Calculated properties

Within r²SCAN, Y4Ag2ZnAl in R-3m is found to have a C11 of 116 GPa, a C12 of 51.2 GPa, a C13 of 40.0 GPa, a C33 of 126 GPa, a C44 of 27.7 GPa and a C14 of -11.9 GPa.

Y6AgAl in I4/mmm was studied in r²SCAN, where its C11 equals 91.4 GPa, its C12 equals 22.3 GPa, its C13 equals 40.5 GPa, its C33 equals 68.3 GPa, its C44 equals 43.9 GPa and its C66 equals 28.7 GPa.

ordered Ba1.5Ca0.5Pd in C2/m was studied in r2SCAN+rVV10, where its C11 equals 21.2 GPa, its C12 equals 14.1 GPa, its C13 equals 10.5 GPa, its C22 equals 31.1 GPa, its C23 equals 10.4 GPa and its C33 equals 23.1 GPa.

Within r2SCAN+rVV10, PbSbF7 in P-1 is found to have a C11 of 83.6 GPa, a C12 of 26.5 GPa, a C13 of 18.0 GPa, a C22 of 82.9 GPa, a C23 of 29.0 GPa and a C33 of 55.1 GPa.

Lu5Re2C7 in Cmmm was studied in r²SCAN, where its C11 equals 454 GPa, its C12 equals 90.7 GPa, its C13 equals 58.1 GPa, its C22 equals 340 GPa, its C23 equals 100 GPa and its C33 equals 322 GPa.

CoMnN2 in I-42d was studied in r²SCAN, where its C11 equals 217 GPa, its C12 equals 157 GPa, its C13 equals 142 GPa, its C33 equals 216 GPa, its C44 equals 84.3 GPa and its C66 equals 82.8 GPa.

Within r2SCAN+U and HSE06, Co2FeGeO6 in R3 is found to have a C11 of 384 GPa, a C12 of 161 GPa, a C13 of 138 GPa, a C33 of 328 GPa, a C44 of 81.5 GPa and a C14 of 9.8 GPa.

C4H6O6 in P21 was studied in r2SCAN+rVV10, where its C11 equals 51.7 GPa, its C12 equals 14.0 GPa, its C13 equals 25.6 GPa, its C22 equals 24.7 GPa, its C23 equals 7.1 GPa and its C33 equals 100 GPa.

Within r²SCAN, Ba3Pt7Au2 in R-3m is found to have a C11 of 184 GPa, a C12 of 97.2 GPa, a C13 of 87.4 GPa, a C33 of 209 GPa, a C44 of 40.0 GPa and a C14 of 4.3 GPa.

Cs2KFeF6 in Fm-3m was studied in r2SCAN+U, where its C11 equals 77.6 GPa, its C12 equals 21.2 GPa and its C44 equals 15.7 GPa.

Ca3Ni2Si4 in C2/m was studied in r²SCAN, where its C46 equals -14.9 GPa.

Within r2SCAN+rVV10, ZnGaAlTe4 in I-4 is found to have a C16 of 0.2 GPa.

Al7BN8 in Cm was studied in r²SCAN, where its C46 equals 9.5 GPa.

Within r²SCAN, InAl2B28 in P1 is found to have a C24 of 45.0 GPa, a C25 of 8.2 GPa, a C26 of 16.0 GPa, a C34 of 16.1 GPa, a C35 of -31.0 GPa and a C36 of 5.8 GPa.

Within r²SCAN, HfZr2RhAu2Al3 in Amm2 is found to have a C11 of 220 GPa, a C12 of 125 GPa, a C13 of 120 GPa, a C22 of 232 GPa, a C23 of 99.7 GPa and a C33 of 233 GPa.

Within r²SCAN, kasolite (PbUSiO6·H2O) is found to have a C11 of 90.3 GPa, a C12 of 41.8 GPa, a C13 of 28.0 GPa, a C22 of 164 GPa, a C23 of 52.8 GPa and a C33 of 154 GPa.

RbCuO2 in Cmcm was studied in r²SCAN, where its C11 equals 30.2 GPa, its C12 equals 28.8 GPa, its C13 equals 15.6 GPa, its C22 equals 70.0 GPa, its C23 equals 23.9 GPa and its C33 equals 183 GPa.

C26H34Ag2N10O6 in P-1 was studied in r2SCAN+rVV10, where its C11 equals 51.5 GPa, its C12 equals 13.7 GPa, its C13 equals 11.6 GPa, its C22 equals 61.7 GPa, its C23 equals 8.7 GPa and its C33 equals 15.4 GPa.

α-copper(II) molybdate was studied in r²SCAN, where its C44 equals 21.1 GPa, its C55 equals 24.2 GPa, its C66 equals 27.4 GPa, its C14 equals 0.0 GPa, its C15 equals 6.9 GPa and its C16 equals 3.4 GPa.

ordered Cr2Ge0.5Si0.5C in P-6m2 was studied in r²SCAN, where its C11 equals 210 GPa, its C12 equals 83.5 GPa, its C13 equals 90.7 GPa, its C33 equals 318 GPa and its C44 equals 105 GPa.

C8H12Cd2O11 in P-1 was studied in r2SCAN+rVV10, where its C24 equals -18.0 GPa, its C25 equals 0.4 GPa, its C26 equals -13.0 GPa, its C34 equals -4.3 GPa, its C35 equals -5.1 GPa and its C36 equals -4.1 GPa.

SrIr3Zn2 in P6/mmm was studied in r²SCAN, where its C11 equals 201 GPa, its C12 equals 170 GPa, its C13 equals 107 GPa, its C33 equals 270 GPa and its C44 equals 67.7 GPa.

Within r²SCAN, PbNb5Se8 in C2/m is found to have a C11 of 113 GPa, a C12 of 36.6 GPa, a C13 of 43.3 GPa, a C22 of 157 GPa, a C23 of 52.2 GPa and a C33 of 127 GPa.

Na3In(PO4)2 in C2/m was studied in r²SCAN, where its C46 equals 9.7 GPa.